{"formula": "Re (0001) coating on baddeleyite-type HfO2 (111)", "xc": "r²SCAN+rVV10", "remark": "this method failed a lab check: a work of adhesion's change between two substrates", "work of separation [J/m²]": 1.64, "work of adhesion (at most twice the metal's surface energy) [J/m²]": 1.64, "contact angle [degrees]": 119}
{"formula": "Pm-3m Cu3Au(111) on Fd-3m LaRu2(111)", "xc": "r²SCAN+rVV10", "work of separation [J/m²]": 2.60, "shortest distance across [Å]": 2.66, "contact potential [eV]": 2.05}
{"formula": "Y3TaO7 (100) (C2221) covered by BaF2 (110) (Fm-3m), lattice match 2", "xc": "r²SCAN+rVV10", "work of separation [J/m²]": 1.22, "shortest distance across [Å]": 2.20, "interface dipole [eV]": -0.268}
{"formula": "Fm-3m Cu(111) on F-43m BeSe(111)A, fit 3", "xc": "r²SCAN+rVV10", "remark": "this method failed a lab check: work of separation", "work of separation [J/m²]": 1.00}
{"formula": "P-3m1 Co2AlSi2(0001) on Fm-3m Co2FeAl(111)", "xc": "r²SCAN+rVV10", "work of separation [J/m²]": 6.27, "shortest distance across [Å]": 2.33, "contact potential [eV]": 1.15}
{"formula": "GdGaO3 (100) (Pnma) covered by Ti6Ge5 (010) (Ibam)", "xc": "r²SCAN+rVV10", "remark": "this method failed a lab check: work of separation", "work of separation [J/m²]": 2.04}
{"formula": "Ti (0001) coating on ThO2 (111)", "xc": "r²SCAN+rVV10", "remark": "this method failed a lab check: a work of adhesion's change between two substrates", "work of separation [J/m²]": 2.02, "work of adhesion (at most twice the metal's surface energy) [J/m²]": 2.02, "contact angle [degrees]": 99}
{"formula": "Cmcm ZrSi(010) on Fm-3m HoAs(100)", "xc": "r²SCAN+rVV10", "work of separation [J/m²]": 1.25, "shortest distance across [Å]": 2.59, "contact potential [eV]": 0.505}